triclinic CuWO4, element: O | r2SCAN | energy of a vacancy of O in a face: 2.53 eV